DFT-r2SCAN gives Li4Sr2AsPH2 [Amm2] a volume of the conventional unit cell of 336.3 Å³ and a number of formula units Z of 2.
MACE-MPA-0 (machine-learned potential) gives LiNiO₂ (lithium nickel oxide) [#141] a conventional cell volume (32 atoms) of 279.4 Å³.
r²SCAN+D4 gives Pt₅C₂O₂Cl₁₀ [#1] a volume of the unit cell of 440.6 Å³, a number of atoms in the cell of 19 and a volume per atom of 23.19 Å³.
DFT-r2SCAN predicts that KBa4Cd2Al3Bi [P-6m2] has a unit cell volume (11 atoms) of 372.4 Å³.
PET-OMAD-S (machine-learned potential) gives AuInSn [#12] a conventional cell volume (12 atoms) of 279.1 Å³.
rigid-ion Morse (force field) gives TiSi₂O₆ [#15] a cell volume V of 414.9 Å³, a number of formula units Z of 4 and a volume per atom of 11.53 Å³.
DFT-r2SCAN gives ThRhSn [F-43m] a cell volume V of 302.9 Å³ and a number of atoms in the cell of 12.
DFT-PBEsol predicts that CdMg₇S₅Se₃ [#156] has a volume of the unit cell of 386.0 Å³ and a number of formula units Z of 1.
DFT-r2SCAN predicts that Zr₂Ni₂In [#127] has a conventional cell volume (10 atoms) of 171.2 Å³.
DFT-PBE predicts that Li3Al [I4/mmm] has a unit cell volume of 134.9 Å³ and a number of formula units Z of 2.
DFT-r2SCAN predicts that Y2ReAl3 [R-3m] has a cell volume (hexagonal axes, Z = 3) of 348.7 Å³.
vdW-DF-C09 predicts that Ni₂WCu [#123] has a unit-cell volume (Z = 1) of 48.04 Å³ and a volume per atom of 12.01 Å³.
DFT (LDA) predicts that InAuPdBi [#216] has a unit cell volume (Z = 4) of 323.2 Å³.
DFT-r2SCAN predicts that Na₂Cu₂CrTe₄ [#12] has a unit cell volume of 442.8 Å³, a number of atoms in the cell of 18 and a volume per atom of 24.60 Å³.
MACE-MPA-0+D3(BJ) (machine-learned potential) gives Ag₂CdGeS₄ [#31] a unit cell volume (Z = 2) of 364.4 Å³.
HISS predicts that CaAg₂La [#71] has a volume of the unit cell of 218.6 Å³, a number of formula units Z of 2 and a volume per atom of 27.33 Å³.
r²SCAN+rVV10 gives CoIrAl₂O₈ [#71] a unit-cell volume (Z = 2) of 221.5 Å³.
DFT-PBEsol gives In2AlAs2N [Imm2] a cell volume V (Z = 2) of 252.1 Å³.
DFT-r2SCAN gives LaNi₂Sn₂ [#139] a unit cell volume of 202.9 Å³ and a number of atoms in the cell of 10.
MACE-MPA-0 (machine-learned potential) predicts that YSi₂TaS₈ [#119] has a conventional cell volume of 526.0 Å³, a number of formula units Z of 2 and a volume per atom of 21.92 Å³.
vdW-DF2 predicts that NaAsS2 [P21/c] has a unit-cell volume of 404.3 Å³ and a number of atoms in the cell of 16.
r²SCAN+rVV10 gives TlAuSe [#67] a volume of the unit cell (Z = 4) of 331.9 Å³.
vdW-DF-C09 predicts that SnReS₂Se₂ [#156] has a unit cell volume of 126.7 Å³ and a number of atoms in the cell of 6.
SevenNet-l3i5 (machine-learned potential) gives CoNi₃Si₄ [#26] a volume of the conventional unit cell (Z = 2) of 193.9 Å³ and a volume per atom of 12.12 Å³.